Calculated properties

formula & symmetry & functional & result \\
\hline
monoclinic KAcTe2O8 & C2/m & r²SCAN & tellurium 5s occupation number per atom 0.7; occupied Te 5s band center relative to the valence band maximum -9.25 eV; tellurium 5p occupation number per atom 1.3; occupied Te 5p band center relative to the valence band maximum -5.11 eV; oxygen 2p occupation number per atom 4.9; occupied O 2p band center relative to the valence band maximum -2.16 eV \\
PuPtIn & P-62m & r²SCAN & indium 5s occupation number per atom 1.0; normalized first moment of the occupied In 5s projected density of states about EF -5.90 eV; indium 5p occupation number per atom 1.9; normalized first moment of the occupied In 5p projected density of states about EF -2.85 eV \\
orthorhombic Mn6Rh5Pt & Cmmm & r²SCAN & manganese 3d occupation number per atom 5.5; normalized first moment of the occupied Mn 3d projected density of states about EF -2.78 eV; rhodium 4d occupation number per atom 8.5; normalized first moment of the occupied Rh 4d projected density of states about EF -2.56 eV; platinum 5d occupation number per atom 9.1; normalized first moment of the occupied Pt 5d projected density of states about EF -3.76 eV \\
Ba4RhAgZn2 & P-6m2 & r²SCAN+rVV10 & barium 5p occupation number per atom 6.0; normalized first moment of the occupied Ba 5p projected density of states about EF -14.35 eV; rhodium 4d occupation number per atom 9.0; normalized first moment of the occupied Rh 4d projected density of states about EF -1.88 eV; silver 4d occupation number per atom 9.9; normalized first moment of the occupied Ag 4d projected density of states about EF -5.33 eV \\
K2Pb3(CO3)3F2 & P63/mmc & r²SCAN+rVV10 & potassium 3p occupation number per atom 6.0; occupied K 3p band center relative to the valence band maximum -11.76 eV; lead 6s occupation number per atom 1.9; occupied Pb 6s band center relative to the valence band maximum -5.20 eV; lead 6p occupation number per atom 0.9; occupied Pb 6p band center relative to the valence band maximum -3.62 eV \\
trigonal Y3Rh2 & P-3m1 & r²SCAN & yttrium 4d occupation number per atom 2.0; normalized first moment of the occupied Y 4d projected density of states about EF -2.01 eV; rhodium 4d occupation number per atom 8.4; normalized first moment of the occupied Rh 4d projected density of states about EF -2.44 eV \\
TiTaB4 & I-4m2 & r²SCAN & titanium 3d occupation number per atom 2.9; normalized first moment of the occupied Ti 3d projected density of states about EF -3.76 eV; tantalum 5d occupation number per atom 3.9; normalized first moment of the occupied Ta 5d projected density of states about EF -5.07 eV; boron 2p occupation number per atom 2.5; normalized first moment of the occupied B 2p projected density of states about EF -6.14 eV \\
C13H17ClN2O & P-1 & r²SCAN+rVV10 & nitrogen 2p occupation number per atom 3.7; occupied N 2p band center relative to the valence band maximum -5.96 eV; chlorine 3p occupation number per atom 5.7; occupied Cl 3p band center relative to the valence band maximum -0.82 eV \\
monoclinic FeCu5 & C2/m & r²SCAN & iron 3d occupation number per atom 6.7; normalized first moment of the occupied Fe 3d projected density of states about EF -3.01 eV; copper 3d occupation number per atom 9.8; normalized first moment of the occupied Cu 3d projected density of states about EF -3.11 eV \\
tetragonal Ta4Ni4Ir5 & I4/m & r²SCAN & tantalum 5d occupation number per atom 3.9; normalized first moment of the occupied Ta 5d projected density of states about EF -3.53 eV; nickel 3d occupation number per atom 8.8; normalized first moment of the occupied Ni 3d projected density of states about EF -2.00 eV; iridium 5d occupation number per atom 7.9; normalized first moment of the occupied Ir 5d projected density of states about EF -3.72 eV \\
tetragonal Sr2ZnRhO6 & I4/m & r²SCAN & zinc 3d occupation number per atom 9.9; occupied Zn 3d band center relative to the valence band maximum -4.61 eV; rhodium 4d occupation number per atom 6.5; occupied Rh 4d band center relative to the valence band maximum -4.81 eV; oxygen 2p occupation number per atom 5.1; occupied O 2p band center relative to the valence band maximum -2.23 eV \\
C11H18O3S2 & C2 & r²SCAN+rVV10 & carbon 2p occupation number per atom 2.8; occupied C 2p band center relative to the valence band maximum -5.53 eV; hydrogen 1s occupation number per atom 0.7; occupied H 1s band center relative to the valence band maximum -5.62 eV; oxygen 2p occupation number per atom 4.4; occupied O 2p band center relative to the valence band maximum -4.27 eV \\
cubic Cs2PbYbCl6 & Fm-3m & r²SCAN+rVV10 & cesium 5p occupation number per atom 6.0; occupied Cs 5p band center relative to the valence band maximum -10.76 eV; lead 6s occupation number per atom 1.9; occupied Pb 6s band center relative to the valence band maximum -9.45 eV; lead 6p occupation number per atom 1.0; occupied Pb 6p band center relative to the valence band maximum -6.77 eV \\
hexagonal DyPt2In & P63/mmc & r²SCAN & dysprosium 5d occupation number per atom 2.1; normalized first moment of the occupied Dy 5d projected density of states about EF -2.94 eV; platinum 5d occupation number per atom 9.0; normalized first moment of the occupied Pt 5d projected density of states about EF -3.28 eV; indium 5s occupation number per atom 1.2; normalized first moment of the occupied In 5s projected density of states about EF -6.32 eV \\
Fr3AlGe2O7 & C2/c & r²SCAN & oxygen 2p occupation number per atom 5.1; occupied O 2p band center relative to the valence band maximum -1.93 eV \\
rhombohedral Cs2HgMoCl6 & R-3m & r²SCAN+U+rVV10 & chlorine 3p occupation number per atom 5.6; occupied Cl 3p band center relative to the valence band maximum -3.85 eV \\